DFT results

crystal, symmetry, case, functional, remark, result
Y₂CuAl₃, "P3m1, trigonal", -, r²SCAN, -, reflectivity (450 nm) 40 %; reflectivity (550 nm) 49 %; reflectivity (633 nm) 58 %; reflectivity (650 nm) 59 %
Sr3Zn3Ga8, C2/m, -, r²SCAN, -, width of the photon-energy range with hyperbolic dispersion 0.00 eV; interband ε_2 averaged over 800–2500 nm 48
K₃(BF₄)F₂, "Cmc2₁, orthorhombic", -, r²SCAN, -, per-atom electron population of the occupied K(3p) states 6.0; DOS-weighted average of E − E_VBM over occupied K 3p states -10.30 eV; per-atom electron population of the occupied B(2p) states 0.8; DOS-weighted average of E − E_VBM over occupied B 2p states -5.97 eV; per-atom electron population of the occupied F(2p) states 5.7; DOS-weighted average of E − E_VBM over occupied F 2p states -2.46 eV
Ca₂Si₅N₈, "Cc, monoclinic", conduction-band electrons, HSE06+SOC, -, "S (300 K, doping 1e+18 cm⁻³) -415 uV/K; S (300 K, doping 1e+19 cm⁻³) -224 uV/K; S (300 K, doping 1e+20 cm⁻³) -74 uV/K"
cubic AlAs(110)/hexagonal Si₃N₄(101̄0) heterojunction, -, -, r2SCAN+rVV10 with HSE06 band edges, -, ΔE_v (AlAs relative to Si₃N₄) 0.65 eV; ΔE_c (AlAs relative to Si₃N₄) -3.16 eV
high-pressure orthorhombic iron tetraphosphide, -, -, r²SCAN, -, static dielectric constant κ 22.7
Rb₂HgZn₂Cl₆, "P1̄, triclinic", -, r2SCAN+rVV10, -, distance to the convex hull 56 meV atom⁻¹; atomisation energy per atom 2.84 eV per atom; density 3.61 g/cm3; formation energy E_f calculated with spin–orbit coupling (SOC) -1.591 eV per atom
Sr3Au6Sn2Si, P-3m1, -, r²SCAN, -, average Bader charge of Sr 1.47 e; average Bader charge of Au -0.89 e; average Bader charge of Sn -0.05 e; average Bader charge of Si 1.06 e
WRuCu₂, "I4/mmm, tetragonal", -, r²SCAN, -, formation energy per atom 0.25 eV per atom
monoclinic Ta₂O₅(100)/HfO₂(011) [Pbca], -, -, r2SCAN+rVV10, -, work per unit area to separate the interface into two free surfaces 1.97 J m-2; closest atomic contact across the interface 2.02 Å; potential step due to the interface dipole 0.947 eV
BaSr₃I₈, "R3̄m, rhombohedral", -, r2SCAN+rVV10, -, V/N 46.8 Å3/atom
FrNaHgSe₂, "Cmme, orthorhombic", -, r2SCAN+rVV10, -, m*_DOS (electrons) 0.33 m_e; 300 K effective density of conduction-band states N_C 4.8e+18 cm^-3; CB1–CB2 separation 0.59 eV; hole effective mass m_h* 1.7 m_e; density of states effective mass of holes 4.7 m_e; valence band effective density of states N_v at 300 K 2.6e+20 cm^-3
Ba₃Mo on a-HfO₂, -, -, r²SCAN, a learned potential made the glass, vacuum WF of the gate electrode with the dielectric removed 2.337 eV
Cu3ScO6, Cmmm, -, r²SCAN, "may be too low, without LO-TO splitting", highest phonon frequency ω_max 739 cm-1
AlSeCl₇, "P1, triclinic", at p = 8 GPa, r2SCAN+D3(BJ), -, lowest optical phonon frequency at Γ (imaginary shown as negative) 75.41 cm-1
ThCr2Si2-type BaRh2As2, I4/mmm, "(101) surface, 11.5 Å film", GGA-PBEsol, -, work function 4.12 eV
orthorhombic Al₄CO₄(110)/orthorhombic YAlO₃(110), -, -, r2SCAN+rVV10, -, work per unit area to separate the interface into two free surfaces 2.17 J m-2; closest atomic contact across the interface 1.76 Å; potential step due to the interface dipole 0.30 eV
Zn3PBrI2, Pm, -, r²SCAN, -, harmonic mean of the directional hole effective masses 0.469 m_e
magnesium plumbide (Mg₂Pb), "Fm3̄m, cubic", conduction-band electrons, r2SCAN+SOC, "The undoped crystal's own electrons and holes change the coefficient by 10 μV/K or more up to 10²⁰ per cm³ at 300 K, up to 10²⁰ at 600 K and up to 10²⁰ at 900 K, and the second set's often at heavier doping and lower temperature too. Those values hang on the overlap, and on giving electrons and holes the same relaxation time. r2SCAN can close a real gap. HSE06 gives these bands no gap", maximum power factor per unit relaxation time (PF/τ) for Seebeck magnitudes ≥ 100 μV/K at 600 K 63 ×10¹⁰ W/(m K² s)
alpha-yttrium sulfide fluoride, "P4/nmm, tetragonal", -, GW (G0W0 from r2SCAN), -, calculated lowest direct bandgap 2.95 eV; VBM quasiparticle weight Z 0.79; CBM quasiparticle weight Z 0.82; calculated band gap including spin-orbit coupling 2.91 eV; calculated min. direct gap (incl. SOC) 2.91 eV
Mg₂(BO₃)F, "Pnma, orthorhombic", "substitutional silicon impurity at the boron site, under the most favorable growth conditions for the defect", r2SCAN with HSE06 band edges, -, defect formation enthalpy with the Fermi energy at midgap 2.10 eV
strontium mononitride (SrN), "C2/m, monoclinic", -, GGA-PBEsol, -, electronic density of states near the Fermi level (within about 0.4 eV) 0.479 states/eV per atom
Ba3Ga2ZrO8, P-3m1, -, r²SCAN, -, modulus of elasticity in shear 54.2 GPa; Young's modulus 139 GPa; Poisson's ratio 0.28; density 5.82 g/cm3; B 105 GPa; A^U 0.64
Ta₄Co₅As₅, "I4̄, tetragonal", "substitutional tin impurity at the arsenic site, Wyckoff site 8g, x = 0.09, y = 0.21, z = 0.75", HSE, -, (0/-) thermodynamic transition level above the valence band edge 1.21 eV; (0/-) thermodynamic transition level below the conduction band edge 0.67 eV
TlHBr2, I4/mcm, -, r2SCAN+rVV10, -, m*_DOS (electrons) 0.30 m_e; 300 K effective density of conduction-band states N_C 4.2e+18 cm^-3; CB1–CB2 separation 1.75 eV; hole effective mass m_h* 0.59 m_e; density of states effective mass of holes 0.57 m_e; valence band effective density of states N_v at 300 K 1.1e+19 cm^-3
molybdenum ditelluride (MoTe₂), "P6̄m2, hexagonal", "tellurium vacancy, 2h site at (1/3, 2/3, 0.06)", r2SCAN+rVV10 with HSE06 band edges, -, "E_ZPL (hole capture, initial charge -1) 0.85 eV; reorganisation energy λ for hole capture by a centre of charge -1 0.08 eV; vertical emission energy for radiative hole capture by the -1 state 0.76 eV; luminescence band width at 300 K for capture of a hole by the defect with charge -1 0.15 eV"
cadmium germanium nitride (CdGeN₂), "I4̄2d, tetragonal", -, r²SCAN, -, static dielectric constant κ 11.7
C₂H₁₀N₂Nd₂O₁₆S₄, "P1̄, triclinic", -, r2SCAN+rVV10, without LO-TO splitting, highest-frequency Γ mode without LO–TO splitting 3352 cm-1
BaSr₂PbF₈, "I4/mmm, tetragonal", -, r2SCAN shifted to the HSE06 gap+SOC, -, n_∞ 1.58; optical dielectric constant 2.49; index of refraction n for 589 nm light 1.59; long-wavelength refractive-index anisotropy 0.003; birefringence at 589 nm 0.003; Abbe number 53
InGa2CrS6, C2/c, -, r²SCAN, -, single-crystal elastic constant C11 119 GPa; single-crystal elastic constant C12 50.8 GPa; single-crystal elastic constant C13 50.2 GPa; single-crystal elastic constant C22 129 GPa; single-crystal elastic constant C23 55.5 GPa; single-crystal elastic constant C33 134 GPa
BaO3, Aea2, at 10 GPa, r2SCAN+D3(BJ), -, lowest optical phonon frequency at Γ (imaginary shown as negative) -73.53 cm-1; average high-frequency dielectric constant 3.233; isotropically averaged refractive index n(λ → ∞) 1.798
Tl₃MnCl₆, "P1̄, triclinic", -, r2SCAN+U+rVV10, -, first-neighbor distance r(Mn–Cl) 2.42 Å; first-neighbor distance r(Tl–Cl) 2.58 Å